Compound  Space group  Theory  Result
Fe(OH)2F  Cc  r²SCAN  largest altermagnetic splitting 0.14 eV; mean altermagnetic splitting 0.045 eV; lead of the best altermagnetic order over the best other 68.1 meV per magnetic atom
NaPdF4  P21/c  r²SCAN  largest altermagnetic splitting 0.11 eV; mean altermagnetic splitting 0.019 eV; lead of the best altermagnetic order over the best other 0.0 meV per magnetic atom
CoF3  C2/c  r2SCAN+U  largest altermagnetic splitting 0.27 eV; mean altermagnetic splitting 0.061 eV; lead of the best altermagnetic order over the best other 34.6 meV per magnetic atom
RuOF2  C2/c  r²SCAN  largest altermagnetic splitting 0.21 eV; mean altermagnetic splitting 0.040 eV; lead of the best altermagnetic order over the best other 0.6 meV per magnetic atom
RbRu2O5(OH)  Cm  r2SCAN+rVV10  largest altermagnetic splitting 0.30 eV; mean altermagnetic splitting 0.081 eV; lead of the best altermagnetic order over the best other 0.0 meV per magnetic atom
CsCrCl3  C2221  r2SCAN+rVV10  largest altermagnetic splitting 0.02 eV; mean altermagnetic splitting 0.004 eV; lead of the best altermagnetic order over the best other 21.2 meV per magnetic atom
NaFeO2  I-42d  r2SCAN+U  largest altermagnetic splitting 0.15 eV; lead of the best altermagnetic order over the best other 64.7 meV per magnetic atom
SrCu2ZnO4  P4/mmm  r²SCAN  largest altermagnetic splitting 0.30 eV; mean altermagnetic splitting 0.083 eV; lead of the best altermagnetic order over the best other 16.3 meV per magnetic atom